Within PET-OMat-S (machine-learned potential), tetragonal Ca₂SbVO₆ [#87] is found to have a unit cell volume (20 atoms) of 244.3 Å³. tetragonal BaPrAlO₄ [#107] was studied in ωB97X, where its volume of the unit cell equals 190.4 Å³ and its number of atoms in the cell equals 14. rhombohedral ZrV₂C₂ [#166] was studied in vdW-DF3-opt1, where its conventional cell volume (hexagonal axes, 15 atoms) equals 174.7 Å³. Within GFN1-xTB (tight binding), Pb4SSe3 [I4/mmm] is found to have a unit cell volume of 808.8 Å³, a number of atoms in the cell of 32 and a volume per atom of 25.27 Å³. Within vdW-DF3-opt2, orthorhombic YTaN₂O [#26] is found to have a conventional cell volume of 125.7 Å³ and a number of atoms in the cell of 10. Within PBE, Ruddlesden-Popper La₂CoO₄ [#139] is found to have a cell volume of 187.6 Å³ and a number of atoms in the cell of 14. CdInAlO4 [Imma] was studied in r2SCAN, where its volume of the unit cell equals 340.2 Å³, its number of formula units Z equals 4 and its volume per atom equals 12.15 Å³. CdZnO2 [P3m1] was studied in PET-MAD-S 1.6+D3(BJ) (machine-learned potential), where its cell volume equals 54.96 Å³ and its number of formula units Z equals 1. monoclinic TaTiGe₂Si₂ [#12] was studied in r2SCAN, where its conventional cell volume equals 182.9 Å³ and its number of formula units Z equals 2. orthorhombic Ga(OH)F₂ [#46] was studied in r²SCAN+rVV10, where its unit cell volume (20 atoms) equals 197.2 Å³ and its volume per atom equals 9.860 Å³. Within TM, tetragonal Sr₂AgAuBi₂ [#115] is found to have a unit-cell volume (6 atoms) of 177.9 Å³. Within PET-OMat-S (machine-learned potential), orthorhombic NiB [#62] is found to have a unit cell volume of 64.36 Å³ and a number of formula units Z of 4. Within N12, monoclinic MgHg₂Se₃ [#8] is found to have a unit cell volume (Z = 2) of 338.1 Å³. Within BEEF-vdW, tetragonal HfZr₂Pd [#123] is found to have a volume of the unit cell of 83.14 Å³ and a number of formula units Z of 1. Within r²SCAN+U, monoclinic Li₃Mg₂UO₆ [#12] is found to have a volume of the unit cell (Z = 2) of 247.9 Å³. Within PET-OMat-S (machine-learned potential), orthorhombic In₂GeS [#25] is found to have a volume of the unit cell (4 atoms) of 116.3 Å³. monoclinic NbPd₂CoSi₄ [#6] was studied in r2SCAN, where its cell volume equals 112.3 Å³, its number of formula units Z equals 1 and its volume per atom equals 14.04 Å³. Heusler LiAg₂In was studied in TM, where its cell volume V equals 275.3 Å³, its number of atoms in the cell equals 16 and its volume per atom equals 17.21 Å³. Within SevenNet-l3i5+D3(BJ) (machine-learned potential), monoclinic Bi₂S₂Te [#12] is found to have a cell volume (10 atoms) of 282.1 Å³. ScPaTiO6 [P-31c] was studied in r2SCAN, where its volume of the conventional unit cell (18 atoms) equals 222.5 Å³. orthorhombic Au₂HgTe₂ [#59] was studied in HSE06, where its volume of the conventional unit cell equals 256.7 Å³ and its number of atoms in the cell equals 10. Fr2KLaF6 [Fm-3m] was studied in r2SCAN, where its unit cell volume equals 929.6 Å³ and its number of atoms in the cell equals 40. Within SCAN+rVV10, cubic Zr₆AgIn [#200] is found to have a cell volume of 171.7 Å³ and a number of atoms in the cell of 8. hexagonal BiVSe₄ [#187] was studied in r²SCAN+rVV10, where its conventional cell volume equals 145.0 Å³, its number of formula units Z equals 1 and its volume per atom equals 24.16 Å³. rock-salt CaSe [#225] was studied in PBEsol, where its volume of the conventional unit cell (8 atoms) equals 202.9 Å³ and its volume per atom equals 25.36 Å³. bct Sn [#139] was studied in PBEsol, where its cell volume equals 52.35 Å³ and its number of atoms in the cell equals 2. BeCd4Se3Te2 [Imm2] was studied in r2SCAN, where its cell volume (Z = 2) equals 575.1 Å³. orthorhombic SnGe [#51] was studied in r2SCAN, where its volume of the unit cell equals 115.4 Å³, its number of atoms in the cell equals 4 and its volume per atom equals 28.85 Å³. tetragonal MgIr₂In [#123] was studied in PET-OMat-S (machine-learned potential), where its conventional cell volume equals 64.74 Å³, its number of formula units Z equals 1 and its volume per atom equals 16.19 Å³. tetragonal Ti₂PdNiZn₂In₂ [#115] was studied in r2SCAN, where its cell volume V equals 125.6 Å³ and its number of formula units Z equals 1. Within HSE06, wurtzite InN is found to have a volume of the conventional unit cell (4 atoms) of 61.80 Å³. Within r2SCAN, cubic SrTiF₆ [#225] is found to have a conventional cell volume of 629.8 Å³, a number of atoms in the cell of 32 and a volume per atom of 19.68 Å³.